Computed values

| crystal | symmetry | method | result |
|---|---|---|---|
| 3R-ScAgO2 | - | SevenNet-l3i5 (machine-learned potential) | unit-cell volume (hexagonal axes, 12 atoms) 170.6 Å³ |
| Al1 P1 S4 | P21/c | r2SCAN+rVV10 | unit cell volume (Z = 4) 555.1 Å³; volume per atom 23.13 Å³ |
| Na3 P1 S4 | Pmn21 | PBEsol | volume of the conventional unit cell 410.6 Å³; number of formula units Z 2; volume per atom 25.66 Å³ |
| Cl4 Pa1 | I41/amd | PBEsol | unit cell volume (Z = 4) 514.3 Å³; volume per atom 25.72 Å³ |